DFT results

formula, symmetry, functional, result
Cu5Ni5Sr2, Pmmm, r²SCAN, magnetization 0.043 T; spin polarisation P(E_F) -32 %
GdGe2RhRu, I-4m2, r²SCAN, magnetization 0.95 T; spin polarisation P(E_F) -5 %
Rb3Sc3Se8U, R-3m, r²SCAN+rVV10, magnetization 0.053 T
Ge2MnZr2, P4/mbm, r²SCAN, magnetization 0.36 T; spin polarisation P(E_F) -42 %
SbSrY, I4/mmm, r²SCAN+rVV10, magnetization 0.087 T; spin polarisation P(E_F) 46 %
Al3CuNi12, P4/mmm, r²SCAN, magnetization 0.32 T; spin polarisation P(E_F) -61 %
EuAl2Te4, P4/nbm, r²SCAN+rVV10, magnetization 0.36 T
Ti5MnGa2, I4/mmm, r²SCAN, magnetization 0.19 T; spin polarisation P(E_F) 19 %
Ba2MnScSe5, Cmc21, r²SCAN+rVV10, magnetization 0.19 T; spin polarisation P(E_F) 100 %
NiIr3, I4/mmm, r²SCAN, magnetization 0.27 T; spin polarisation P(E_F) -19 %
Bi2CY4, I4/mmm, r²SCAN+rVV10, magnetization 0.054 T; spin polarisation P(E_F) 27 %
Ru2Y, Fd-3m, r²SCAN, magnetization 0.070 T; spin polarisation P(E_F) -44 %
Br8MnNa3Rb3, R-3m, r²SCAN+U+rVV10, magnetization 0.12 T
BaAgMnCl6, P-31c, r²SCAN+U+rVV10, magnetization 0.20 T; spin polarisation P(E_F) 100 %
NbScZn4, F-43m, r²SCAN, magnetization 0.33 T; spin polarisation P(E_F) 9 %
Sc2Co3Pt, R-3m, r²SCAN, magnetization 0.44 T; spin polarisation P(E_F) -26 %
ordered Zr0.75Ti0.25Zn2, R3m, r²SCAN, magnetization 0.28 T; spin polarisation P(E_F) 17 %
C36H34CoN2O6, P-1, r²SCAN+rVV10, magnetization 0.047 T
CuGe5O14Pb3, C2/c, r²SCAN+U, magnetization 0.037 T
Fe2Zn20Zr, Fd-3m, r²SCAN, magnetization 0.10 T; spin polarisation P(E_F) -12 %
Fr3YbF6, R-3m, r²SCAN, magnetization 0.045 T
LaO6PtSr2, Fm-3m, r²SCAN, magnetization 0.076 T; spin polarisation P(E_F) -87 %
AgPd(BF4)2, C2/m, r²SCAN, magnetization 0.068 T
BaPd2F11, I4/mcm, r²SCAN, magnetization 0.050 T; spin polarisation P(E_F) -97 %
YVFe10Co, Imm2, r²SCAN, magnetization 1.64 T; spin polarisation P(E_F) -35 %
Fe3V5, P4/mmm, r²SCAN, magnetization 0.10 T; spin polarisation P(E_F) 2 %
Tl2MnBr5, Cm, r²SCAN+U+rVV10, magnetization 0.18 T
Co3RhZr4, R-3m, r²SCAN, magnetization 0.33 T; spin polarisation P(E_F) 51 %
Co9Cr2Fe, P4/mmm, r²SCAN, magnetization 0.91 T; spin polarisation P(E_F) -81 %
BaMg2Ag, R3m, r²SCAN, magnetization 0.026 T; spin polarisation P(E_F) -12 %
NaNi2O6Ru, R3, r²SCAN+U, magnetization 0.11 T
CuIr2Ni3, Fddd, r²SCAN, magnetization 0.42 T; spin polarisation P(E_F) -24 %